Simulation summary

When rhombohedral bismuth triselenide is calculated with DFT-LDA, the unit cell volume (hexagonal axes, Z = 3) is 409.0 Å³.
When LuIn3 [Pm-3m] is calculated with DFT (PBE), the volume of the conventional unit cell is 98.10 Å³, the number of formula units Z is 1 and the volume per atom is 24.53 Å³.
We ran PBE+D3 on Al2AsP [R3m] and found that its unit cell volume (hexagonal axes) is 265.3 Å³ and its number of formula units Z is 3.
When Nb2Sn3 [Cmce] is calculated with PET-OMat-S (machine-learned potential), the cell volume V is 873.4 Å³ and the number of formula units Z is 8.
When Zr4GaSnN2 [P-6m2] is calculated with r2SCAN meta-GGA, the unit cell volume is 133.5 Å³ and the number of formula units Z is 1.
We ran r2SCAN meta-GGA on Cs2NaPbBr2Cl4 [I4/mmm] and found that its cell volume V is 672.2 Å³ and its number of formula units Z is 2.
When K2Hg3Ge2S8 [C2] is calculated with r2SCAN+rVV10, the unit cell volume is 767.7 Å³ and the number of atoms in the cell is 30.
When BaAgAs [P63/mmc] is calculated with PET-OMAD-S (machine-learned potential), the volume of the unit cell is 161.4 Å³, the number of atoms in the cell is 6 and the volume per atom is 26.90 Å³.
We ran r2SCAN meta-GGA on KAgTa2O6 [Fm-3m] and found that its volume of the unit cell (Z = 4) is 502.0 Å³ and its volume per atom is 12.55 Å³.
We ran MACE-MPA-0+D3(BJ) (machine-learned potential) on Mg3Nb2O8 [C2/m] and found that its cell volume V is 313.1 Å³, its number of atoms in the cell is 26 and its volume per atom is 12.04 Å³.
We ran PET-OMat-S (machine-learned potential) on NbVCrCo [I4/mmm] and found that its cell volume (Z = 4) is 216.0 Å³.
We ran rigid-ion Morse (force field) on MgZnSi2O6 [Cm] and found that its cell volume V is 200.8 Å³ and its number of formula units Z is 2.
When Y2Co2Sn [Cmmm] is calculated with r2SCAN meta-GGA, the volume of the unit cell is 209.1 Å³, the number of formula units Z is 2 and the volume per atom is 20.91 Å³.
We ran MACE-MPA-0 (machine-learned potential) on V4Mn3Ru [Pmmm] and found that its volume of the unit cell (8 atoms) is 98.45 Å³ and its volume per atom is 12.31 Å³.
We ran DFT (PBEsol) on Ge2Mg2S3Te [Cm] and found that its volume of the conventional unit cell is 330.2 Å³ and its number of formula units Z is 2.
We ran DFT (PBE) on BaSrIn2As2 [Pm] and found that its cell volume is 195.7 Å³, its number of formula units Z is 1 and its volume per atom is 32.62 Å³.